Computed values

Calculations on Pb23HgO24 in Amm2 with r2SCAN+rVV10 yield a bulk modulus of 31 GPa.

Calculations on orthorhombic CsRbCaH4 in Cmcm with AM05 yield a bulk modulus of 16 GPa.

Calculations on C2O3F2 in P212121 with r2SCAN+rVV10 yield a bulk modulus of 12 GPa.

With MACE-MPA-0+D3(BJ) (machine-learned potential), we obtain for monoclinic MgCdZn2SeS3 in Cm a bulk modulus of 65 GPa.

Calculations on tetragonal Ca2Au3Zn4In in P-4m2 with DFT (r2SCAN) yield a bulk modulus of 75 GPa.

Calculations on Mn3FeO8 in R-3m with r2SCAN+U+rVV10 yield a bulk modulus of 80 GPa.

With r2SCAN+rVV10, we obtain for Ti5Te8 in C2/m a bulk modulus of 51 GPa.

Calculations on rhombohedral RhNb3(PO4)6 in R3 with DFT (r2SCAN) yield a bulk modulus of 61 GPa.

With DFT-PBEsol, we obtain for rhombohedral Ti3TaC2N2 in R-3m a bulk modulus of 299 GPa.

Calculations on YMo2Ge2C in P4/mmm with DFT (r2SCAN) yield a bulk modulus of 173 GPa.

Calculations on rhombohedral Ba3Mo2O6N2 in R-3m with DFT (r2SCAN) yield a bulk modulus of 75 GPa.

Calculations on monoclinic C7H18N2O6 in P2_1 with r2SCAN+rVV10 yield a bulk modulus of 19 GPa.

With r2SCAN+rVV10, we obtain for In3AsTe3 in Cm a bulk modulus of 34 GPa.

Calculations on Ba4AgAu2Bi in R3m (R3m order with 75% unlike pairs) with PET-OMat-S (machine-learned potential) yield a bulk modulus of 24 GPa.

Calculations on cubic Ba2PdTiO6 in Fm-3m with DFT (r2SCAN) yield a bulk modulus of 170 GPa.

With DFT (r2SCAN), we obtain for La2HfPt4Si3 in P-4m2 a bulk modulus of 145 GPa.